{"compound": "Ag3CuS2", "space_group": "I41/a", "method": "r2SCAN", "calculated least direct gap [eV]": 1.35, "experiment": "Ag3CuS2 (tetragonal, I41/amd): band gap 1.05 eV (298 K, direct, approximate value)"}
{"compound": "MnTiS3", "space_group": "R-3", "method": "r2SCAN shifted to the HSE06 gap", "calculated onset above band gap [eV]": 0.04, "onset of direct absorption at 10 per μm [eV]": 1.60, "direct absorption at 589 nm [per μm]": 51, "efficiency of an ideal solar cell 0.5 μm thick by direct absorption [%]": 30.5}
{"compound": "HfZrO4", "space_group": "Pc", "system": "vacancy of O next to a vacancy of Zr, an ordered alloy", "method": "HSE06", "remark": "v_O–v_Zr(-6) may not be converged", "net spin moment (charge -6) [μB]": 0}
{"compound": "double perovskite La2MgGeO6", "system": "Al(Ge) defect", "method": "r2SCAN with HSE06 band edges", "transition level above valence band (0/-1) [eV]": 0.90, "transition level below conduction band (0/-1) [eV]": 5.10}
{"compound": "CaPt", "space_group": "Cmcm", "method": "r2SCAN", "shear modulus [GPa]": 29, "Young's modulus [GPa]": 76}
{"compound": "C3H7CdCl2NO2", "space_group": "Pna21", "method": "HSE06", "calculated band gap [eV]": 5.8}
{"compound": "NaCaLuH6", "space_group": "P-6", "system": "-0.8% isotropic strain within the (11-20) plane", "method": "r2SCAN", "volume [Å³/atom]": 11}
{"compound": "CaMgP2O7", "space_group": "P-1", "method": "HSE06", "calculated least direct gap [eV]": 7.22, "calculated band gap with spin-orbit coupling [eV]": 7.22}